DFT results

GGA-PBEsol predicts that tetragonal C4Hf3V (I4/mmm) has a lowest optical phonon at the zone centre (negative if imaginary) of 77.76 cm⁻¹.
r²SCAN gives tetragonal Cu3Ti8Zn (P4/mmm) a plasma frequency of 2.73 eV, a rms Fermi velocity of 2.98 ×10⁵ m/s, a resistivity times mean free path of 21.2 ×10⁻¹⁶ Ω m², a lowest plasma frequency of 1.92 eV, a highest plasma frequency of 3.06 eV and a resistivity times mean free path along best axis of 16.4 ×10⁻¹⁶ Ω m².
r²SCAN gives tetragonal Cu2FePt (I-4m2) a volume of 12.8 Å³/atom.
r²SCAN gives tetragonal AuMg2Pd5 (I4/mmm) a mean Bader basin volume (Mg) of 5.4 Å³, a mean Bader basin volume (Pd) of 18.6 Å³ and a mean Bader basin volume (Au) of 20.5 Å³.
r²SCAN gives Nb3Mo3AlSn (R3) a permittivity at 633 nm (ε1) of 4.7 and a permittivity at 633 nm (ε2) of 27.
r2SCAN+rVV10 predicts that tetragonal AgMg2Se4Sn (I-42m) has a log moment slope with log volume of 1.88 and a hydrostatic bulk modulus of 48.2 GPa.
r2SCAN+rVV10 gives monoclinic Cs3PaSe6Sr2 (C2/m) an electron density of states mass of 22 m_e, an effective density of conduction states at 300 K of 2.6e+21 per cm³, a distance to the next conduction band of 0.16 eV, a hole mass of 2.8 m_e, a hole density of states mass of 5.3 m_e and an effective density of valence states at 300 K of 3e+20 per cm³.
r2SCAN+U predicts that rhombohedral CrF10Mn4 (R-3m) has a field gradient Vzz (Cr) of 12.1 ×10²¹ V/m², a field gradient's asymmetry (Cr) of 0.11, a quadrupole coupling size (Cr) of 43.8 MHz and a highest NQR line (Cr) of 22.0 MHz.
r2SCAN with HSE06 band edges gives Co substituting for Sr (CoSr) in cubic O3SiSr (Pm-3m) (at the allowed chemical potentials that minimize its formation energy) (remark: further charges may be stable) a formation energy with Fermi level in mid gap of 1.91 eV.
r²SCAN predicts that cubic Mg4N12P6S (I-43m) (remark: signs depend on the cell's orientation) has an electrons' part of the Pockels coefficient (r41) of -0.76 pm/V.
r2SCAN+U predicts that triclinic AlO3V (P-1) has a quadrupole coupling size (V) of 9.10 MHz and a highest NQR line (V) of 1.87 MHz.
r²SCAN gives tetragonal Al3Ni4Zn (P4/mmm) a shear modulus of 71.7 GPa, a Young's modulus of 189 GPa, a Poisson ratio of 0.32, a density of 6.76 g/cm³, a hydrostatic bulk modulus of 175 GPa and a universal anisotropy index of 3.4.
r²SCAN gives tetragonal GeZnZr (P4/nmm) a permittivity at 633 nm (ε1) of 9.4 and a permittivity at 633 nm (ε2) of 18.
r2SCAN+D3(BJ) gives monoclinic PSi (C2/m) (under uniaxial strain of +3% in the [010] direction, other dimensions fixed) a lowest optical phonon at the zone centre (negative if imaginary) of 97.50 cm⁻¹.
r²SCAN gives orthorhombic Au10LaPt2 (Fmmm) a field gradient Vzz (La) of -4.10 ×10²¹ V/m², a field gradient's asymmetry (La) of 0.51, a quadrupole coupling size (La) of 20.4 MHz and a highest NQR line (La) of 4.26 MHz.
EAM (force field) gives monoclinic Mo3TaW2 (P2/m) a bulk modulus of 271 GPa.